Task: estimate the r2SCAN meta-GGA result for Sc3CoIr2 (space group P-3m1).
Answer: plasma energy 3.44 eV, rms Fermi velocity ⟨v_F²⟩^(1/2) 5.28 ×10⁵ m/s, ρλ 23.2 ×10⁻¹⁶ Ω m², min. plasma freq. 3.14 eV, largest principal plasma frequency 3.59 eV and product of resistivity and electron mean free path along the most favourable axis 21.8 ×10⁻¹⁶ Ω m²

Task: estimate the r2SCAN meta-GGA result for La2YPt4Ge3 (space group P-4m2).
Answer: plasma energy 3.43 eV, rms Fermi velocity ⟨v_F²⟩^(1/2) 3.80 ×10⁵ m/s, ρλ 17.2 ×10⁻¹⁶ Ω m², min. plasma freq. 3.15 eV, largest principal plasma frequency 3.56 eV and product of resistivity and electron mean free path along the most favourable axis 15.8 ×10⁻¹⁶ Ω m²

Q: What does r2SCAN meta-GGA give for CaPtZnSi2 (space group I-4m2)?
A: The plasma energy is 5.11 eV, the rms Fermi velocity ⟨v_F²⟩^(1/2) is 7.94 ×10⁵ m/s, the ρλ is 15.4 ×10⁻¹⁶ Ω m², the min. plasma freq. is 5.06 eV, the largest principal plasma frequency is 5.21 eV and the product of resistivity and electron mean free path along the most favourable axis is 14.2 ×10⁻¹⁶ Ω m².

Task: estimate the r2SCAN meta-GGA result for Pd₆CuTe (space group No. 12).
Answer: plasma energy 3.71 eV, rms Fermi velocity ⟨v_F²⟩^(1/2) 4.40 ×10⁵ m/s, ρλ 16.9 ×10⁻¹⁶ Ω m², min. plasma freq. 3.08 eV, largest principal plasma frequency 4.45 eV and product of resistivity and electron mean free path along the most favourable axis 12.4 ×10⁻¹⁶ Ω m²

Q: What does r2SCAN meta-GGA give for Sc5Sn3P (space group P63/mcm)?
A: The plasma energy is 1.44 eV, the rms Fermi velocity ⟨v_F²⟩^(1/2) is 2.07 ×10⁵ m/s, the ρλ is 54.8 ×10⁻¹⁶ Ω m², the min. plasma freq. is 1.36 eV, the largest principal plasma frequency is 1.59 eV and the product of resistivity and electron mean free path along the most favourable axis is 39.2 ×10⁻¹⁶ Ω m².

Task: estimate the r2SCAN meta-GGA result for Zr2GeSi (space group P21/m).
Answer: plasma energy 2.56 eV, rms Fermi velocity ⟨v_F²⟩^(1/2) 4.84 ×10⁵ m/s, ρλ 37.9 ×10⁻¹⁶ Ω m², min. plasma freq. 2.49 eV, largest principal plasma frequency 2.60 eV and product of resistivity and electron mean free path along the most favourable axis 35.7 ×10⁻¹⁶ Ω m²

Task: estimate the r2SCAN meta-GGA result for La₁₂MgAl₃ (space group No. 123).
Answer: plasma energy 3.34 eV, rms Fermi velocity ⟨v_F²⟩^(1/2) 3.24 ×10⁵ m/s, ρλ 16.1 ×10⁻¹⁶ Ω m², min. plasma freq. 3.17 eV, largest principal plasma frequency 3.42 eV and product of resistivity and electron mean free path along the most favourable axis 14.9 ×10⁻¹⁶ Ω m²

Task: estimate the r2SCAN meta-GGA result for BaCu₂Zn₉ (space group No. 141).
Answer: plasma energy 3.77 eV, rms Fermi velocity ⟨v_F²⟩^(1/2) 5.55 ×10⁵ m/s, ρλ 21.5 ×10⁻¹⁶ Ω m², min. plasma freq. 2.98 eV, largest principal plasma frequency 4.10 eV and product of resistivity and electron mean free path along the most favourable axis 18.7 ×10⁻¹⁶ Ω m²